DFT results

Within DFT-r2SCAN, NpLi2K2S4 [C2/m] is found to have a formation energy of -1.7 eV/atom. Within DFT-r2SCAN, GeN [P2_1/m] is found to have a formation energy of -0.1 eV/atom. Within PET-OMat-S (machine-learned potential), Nb2PtPd [I4/mmm] is found to have a formation energy of -0.5 eV/atom. V3Nb3Ge2Si [P-62m] (spins ferromagnetic) was studied in DFT-PBEsol, where its formation energy equals -0.5 eV/atom. UCr2O6 [P-31m] was studied in DFT-r2SCAN, where its formation energy equals -2.8 eV/atom. GdWO4Br (gadolinium bromotungstate) [P-1] was studied in r2SCAN+U, where its formation energy equals -2.7 eV/atom. Within RPA@r2SCAN, AuAlS2 [P3m1] is found to have a formation energy of -0.8 eV/atom. TaV3Pt4 [I4/mmm] was studied in DFT-PBEsol, where its formation energy equals -0.6 eV/atom. Within SG4, Rb2BaSiSe4 [I-42m] is found to have a formation energy of -1.1 eV/atom. Na2MgSc2Te5 [P3m1] was studied in DFT-r2SCAN, where its formation energy equals -1.3 eV/atom. Measurements on CuSe2 (phase not stated) find a formation enthalpy of -41.2 kJ/mol (298 K). Within r2SCAN+rVV10, CuSe2 (copper diselenide) [P1] is found to have a formation energy of 0.0 eV/atom. Within r2SCAN+rVV10, MgSb2SiTe6 [P-1] is found to have a formation energy of -0.3 eV/atom. Within r2SCAN+rVV10, BaIn4Se7 [Pc] is found to have a formation energy of -1.0 eV/atom. C14H10O2N2Br2 [P-1] was studied in r2SCAN+rVV10, where its formation energy equals -0.1 eV/atom. AlNi4 [Imma] was studied in optPBE-vdW (remark: doubtful: it includes the strain energy of another functional's geometry), where its formation energy equals -0.3 eV/atom. ZrTi4Se10 [P-3m1] was studied in r2SCAN+D3(BJ), where its formation energy equals -1.3 eV/atom.